Values from experiment

- Li4(BePO4)3Br (sodalite type, P-43n, 46 atoms per cell): unit cell volume (experimental) 528 Å³
- In2Se3 (γ (hexagonal), P61, Z = 6): unit cell volume (experimental) 853 Å³